Simulation summary

[r2SCAN with HSE06 band edges] Y(CN2)F (P21/m), interstitial H: 0–0 transition energy for hole capture starting from charge state -1 = 2.32 eV, dFC (hole capture, initial charge state -1) = 1.60 eV
[r2SCAN with HSE06 band edges] polar orthorhombic hafnium oxide (Pca2₁), La dopant on a Hf site (LaHf): zero-phonon line for electron capture in charge state 0 = 5.27 eV, relaxation energy for electron capture in charge state 0 = 1.21 eV, average phonon energy ⟨ħω⟩ for electron trapping at a defect of charge 0 = 53 meV, lower bound on the HR factor for electron capture at charge 0 = 22.7, classical ΔEb for nonradiative electron capture at charge 0 = 3.41 eV, peak emission energy Eem for electron capture at charge 0 (if radiative) = 4.06 eV
[DD-RSH-CAM] rutile tin dioxide (P4₂/mnm), Cu in an interstitial position (Cuᵢ): zero-phonon line for electron capture in charge state +3 = 3.84 eV, relaxation energy for electron capture in charge state +3 = 1.22 eV, average phonon energy ⟨ħω⟩ for electron trapping at a defect of charge +3 = 68 meV, lower bound on the HR factor for electron capture at charge +3 = 18.1, classical ΔEb for nonradiative electron capture at charge +3 = 1.40 eV, peak emission energy Eem for electron capture at charge +3 (if radiative) = 2.62 eV
[r2SCAN+rVV10 with HSE06 band edges] RbCdCl3 (Pnma), Ag on Cd's site: zero-phonon line for electron capture in charge state 0 = 2.99 eV, relaxation energy for electron capture in charge state 0 = 1.03 eV, average phonon energy ⟨ħω⟩ for electron trapping at a defect of charge 0 = 26 meV, lower bound on the HR factor for electron capture at charge 0 = 40.2, classical ΔEb for nonradiative electron capture at charge 0 = 0.94 eV, peak emission energy Eem for electron capture at charge 0 (if radiative) = 1.97 eV
[r2SCAN with HSE06 band edges] SrSc2O4 (Pnma), N on O's site, site 4c at 0.29 0.25 0.84: zero-phonon line for electron capture in charge state 0 = 3.25 eV
[r2SCAN with HSE06 band edges] MgCd₂S₃ (Imm2), vacancy on the Mg sublattice (VMg) (remark: further charges may be stable): zero-phonon line for electron capture in charge state -1 = 1.19 eV, relaxation energy for electron capture in charge state -1 = 0.61 eV, average phonon energy ⟨ħω⟩ for electron trapping at a defect of charge -1 = 23 meV, lower bound on the HR factor for electron capture at charge -1 = 26.0, classical ΔEb for nonradiative electron capture at charge -1 = 0.14 eV, peak emission energy Eem for electron capture at charge -1 (if radiative) = 0.58 eV
[r2SCAN+rVV10 with HSE06 band edges] matlockite-type bismuth oxychloride, interstitial Cl (Clᵢ): zero-phonon line for electron capture in charge state 0 = 1.96 eV, relaxation energy for electron capture in charge state 0 = 1.09 eV, average phonon energy ⟨ħω⟩ for electron trapping at a defect of charge 0 = 32 meV, lower bound on the HR factor for electron capture at charge 0 = 33.9, classical ΔEb for nonradiative electron capture at charge 0 = 0.17 eV, peak emission energy Eem for electron capture at charge 0 (if radiative) = 0.87 eV
[r2SCAN with HSE06 band edges] KCaF3 (Pnma), F vacancy, site 4c at 0.47 0.25 0.58: 0–0 transition energy for hole capture starting from charge state 0 = 6.85 eV, ⟨ħω⟩ (h⁺ capture, initial q = 0) = 37 meV, peak photon energy emitted if hole capture by the 0 charge state is radiative = 5.17 eV
[r2SCAN with HSE06 band edges] Ca₃VN₃ (Cmcm), H in an interstitial position (Hᵢ): zero-phonon line for electron capture in charge state +1 = 0.95 eV, relaxation energy for electron capture in charge state +1 = 0.54 eV
[r2SCAN with HSE06 band edges] ScGeSbO₆ (P4₂nm), vacancy on the Ge sublattice (VGe): zero-phonon line for electron capture in charge state -3 = 1.81 eV, relaxation energy for electron capture in charge state -3 = 1.05 eV, average phonon energy ⟨ħω⟩ for electron trapping at a defect of charge -3 = 67 meV, lower bound on the HR factor for electron capture at charge -3 = 15.7, classical ΔEb for nonradiative electron capture at charge -3 = 0.14 eV, peak emission energy Eem for electron capture at charge -3 (if radiative) = 0.76 eV
[DD-RSH-CAM] zirconia (P4₂/nmc), Mg in an interstitial position (Mgᵢ) (remark: further charges may be stable): 0–0 transition energy for hole capture starting from charge state +1 = 5.79 eV, dFC (hole capture, initial charge state +1) = 1.06 eV, ⟨ħω⟩ (h⁺ capture, initial q = +1) = 71 meV, lower bound on the HR factor for hole capture at charge +1 = 15.0, classical barrier ΔEb for non-radiative hole capture in the +1 charge state = 5.31 eV, peak photon energy emitted if hole capture by the +1 charge state is radiative = 4.74 eV
[r2SCAN+rVV10 with HSE06 band edges] wurtzite CdS (P63mc), Co on Cd's site: zero-phonon line for electron capture in charge state +1 = 2.01 eV, relaxation energy for electron capture in charge state +1 = 0.26 eV, average phonon energy ⟨ħω⟩ for electron trapping at a defect of charge +1 = 36 meV, lower bound on the HR factor for electron capture at charge +1 = 7.2, classical ΔEb for nonradiative electron capture at charge +1 = 2.93 eV, peak emission energy Eem for electron capture at charge +1 (if radiative) = 1.75 eV
[r2SCAN with HSE06 band edges] YBi(PO4)2 (I-4m2), Mg on Y's site (remark: further charges may be stable): zero-phonon line for electron capture in charge state 0 = 5.37 eV, relaxation energy for electron capture in charge state 0 = 1.26 eV, average phonon energy ⟨ħω⟩ for electron trapping at a defect of charge 0 = 72 meV, lower bound on the HR factor for electron capture at charge 0 = 17.6, classical ΔEb for nonradiative electron capture at charge 0 = 3.34 eV, peak emission energy Eem for electron capture at charge 0 (if radiative) = 4.11 eV
[r2SCAN with HSE06 band edges] Cu₂HfTe₂Se (C2/m), vacancy on the Te sublattice (VTe), 4i site at (0.42, 0, 0.63): zero-phonon line for electron capture in charge state +2 = 0.56 eV, relaxation energy for electron capture in charge state +2 = 0.26 eV, average phonon energy ⟨ħω⟩ for electron trapping at a defect of charge +2 = 12 meV, lower bound on the HR factor for electron capture at charge +2 = 21.1, classical ΔEb for nonradiative electron capture at charge +2 = 0.09 eV, peak emission energy Eem for electron capture at charge +2 (if radiative) = 0.30 eV
[r2SCAN with HSE06 band edges] Sr3(BO3)P (P63/mmc), C on P's site: 0–0 transition energy for hole capture starting from charge state -1 = 1.87 eV, dFC (hole capture, initial charge state -1) = 0.57 eV, ⟨ħω⟩ (h⁺ capture, initial q = -1) = 39 meV, lower bound on the HR factor for hole capture at charge -1 = 14.8, classical barrier ΔEb for non-radiative hole capture in the -1 charge state = 0.73 eV, peak photon energy emitted if hole capture by the -1 charge state is radiative = 1.30 eV
[r2SCAN with HSE06 band edges] ZnTaO₃F (P1̄), Al dopant on a Zn site (AlZn) (remark: further charges may be stable): 0–0 transition energy for hole capture starting from charge state 0 = 4.83 eV, dFC (hole capture, initial charge state 0) = 0.89 eV, ⟨ħω⟩ (h⁺ capture, initial q = 0) = 88 meV, classical barrier ΔEb for non-radiative hole capture in the 0 charge state = 4.37 eV, peak photon energy emitted if hole capture by the 0 charge state is radiative = 3.94 eV, emission linewidth at 300 K for hole capture by the 0 charge state = 0.68 eV
[r2SCAN with HSE06 band edges] ordered ZnSe₀.₅S₀.₅ (R3m), interstitial S (Sᵢ): zero-phonon line for electron capture in charge state +1 = 2.32 eV, relaxation energy for electron capture in charge state +1 = 0.36 eV, average phonon energy ⟨ħω⟩ for electron trapping at a defect of charge +1 = 32 meV, lower bound on the HR factor for electron capture at charge +1 = 11.2, peak emission energy Eem for electron capture at charge +1 (if radiative) = 1.96 eV
[r2SCAN with HSE06 band edges] YCuS₂ (Pnma), Cr dopant on a Cu site (CrCu): zero-phonon line for electron capture in charge state +1 = 1.61 eV, relaxation energy for electron capture in charge state +1 = 0.33 eV, average phonon energy ⟨ħω⟩ for electron trapping at a defect of charge +1 = 32 meV, lower bound on the HR factor for electron capture at charge +1 = 10.1, classical ΔEb for nonradiative electron capture at charge +1 = 1.26 eV, peak emission energy Eem for electron capture at charge +1 (if radiative) = 1.28 eV
[r2SCAN with HSE06 band edges] Cu₂WO₄ (P1̄), Mg dopant on a Cu site (MgCu), 2i site at (0.22, 0.7, 0.4) (remark: further charges may be stable): 0–0 transition energy for hole capture starting from charge state 0 = 1.68 eV, dFC (hole capture, initial charge state 0) = 0.32 eV, ⟨ħω⟩ (h⁺ capture, initial q = 0) = 70 meV, lower bound on the HR factor for hole capture at charge 0 = 4.5, classical barrier ΔEb for non-radiative hole capture in the 0 charge state = 1.46 eV, peak photon energy emitted if hole capture by the 0 charge state is radiative = 1.36 eV
[r2SCAN with HSE06 band edges] 4H-ZnS (P63mc), Cu on Zn's site, site 2b at 1/3 2/3 0.25 (remark: further charges may be stable): zero-phonon line for electron capture in charge state 0 = 2.25 eV, relaxation energy for electron capture in charge state 0 = 0.24 eV, average phonon energy ⟨ħω⟩ for electron trapping at a defect of charge 0 = 30 meV, lower bound on the HR factor for electron capture at charge 0 = 7.9, classical ΔEb for nonradiative electron capture at charge 0 = 4.29 eV, peak emission energy Eem for electron capture at charge 0 (if radiative) = 2.01 eV
[r2SCAN with HSE06 band edges] strontium gallium tantalate (I4/m), Ga-on-Sr antisite (GaSr): zero-phonon line for electron capture in charge state 0 = 2.96 eV, relaxation energy for electron capture in charge state 0 = 1.83 eV, average phonon energy ⟨ħω⟩ for electron trapping at a defect of charge 0 = 45 meV, lower bound on the HR factor for electron capture at charge 0 = 40.6, classical ΔEb for nonradiative electron capture at charge 0 = 0.17 eV, peak emission energy Eem for electron capture at charge 0 (if radiative) = 1.12 eV
[r2SCAN with HSE06 band edges] Mg₂ZnS₃ (Cc), Li dopant on a Mg site (LiMg), at (0, 0.08, 0), Wyckoff 4a: zero-phonon line for electron capture in charge state 0 = 3.07 eV, relaxation energy for electron capture in charge state 0 = 0.61 eV, average phonon energy ⟨ħω⟩ for electron trapping at a defect of charge 0 = 33 meV, lower bound on the HR factor for electron capture at charge 0 = 18.5, classical ΔEb for nonradiative electron capture at charge 0 = 2.49 eV, peak emission energy Eem for electron capture at charge 0 (if radiative) = 2.46 eV
[r2SCAN+rVV10 with HSE06 band edges] Mg2Cd3Se5 (I-4m2), Cd on Se's site, site 2c at 0 0.5 0.25: 0–0 transition energy for hole capture starting from charge state +1 = 1.43 eV, dFC (hole capture, initial charge state +1) = 0.41 eV, ⟨ħω⟩ (h⁺ capture, initial q = +1) = 16 meV, lower bound on the HR factor for hole capture at charge +1 = 25.3, classical barrier ΔEb for non-radiative hole capture in the +1 charge state = 0.63 eV, peak photon energy emitted if hole capture by the +1 charge state is radiative = 1.02 eV
[r2SCAN with HSE06 band edges] beta-magnesium molybdate (C2/m), vacancy on the O sublattice (VO), 8j, frac. coords. 0.14 0.36 0.61: 0–0 transition energy for hole capture starting from charge state +1 = 2.81 eV, dFC (hole capture, initial charge state +1) = 1.18 eV, ⟨ħω⟩ (h⁺ capture, initial q = +1) = 66 meV, lower bound on the HR factor for hole capture at charge +1 = 17.9, classical barrier ΔEb for non-radiative hole capture in the +1 charge state = 0.56 eV, peak photon energy emitted if hole capture by the +1 charge state is radiative = 1.63 eV
[r2SCAN+rVV10 with HSE06 band edges] W₂MoSe₆ (P6̄m2), Re dopant on a Mo site (ReMo): 0–0 transition energy for hole capture starting from charge state 0 = 0.98 eV, dFC (hole capture, initial charge state 0) = 0.21 eV, ⟨ħω⟩ (h⁺ capture, initial q = 0) = 19 meV, lower bound on the HR factor for hole capture at charge 0 = 10.9, classical barrier ΔEb for non-radiative hole capture in the 0 charge state = 0.74 eV, peak photon energy emitted if hole capture by the 0 charge state is radiative = 0.78 eV
[r2SCAN with HSE06 band edges] cuprite (cuprous oxide), Mn dopant on a Cu site (MnCu) (remark: further charges may be stable): 0–0 transition energy for hole capture starting from charge state 0 = 1.44 eV, dFC (hole capture, initial charge state 0) = 0.09 eV, peak photon energy emitted if hole capture by the 0 charge state is radiative = 1.34 eV, emission linewidth at 300 K for hole capture by the 0 charge state = 0.16 eV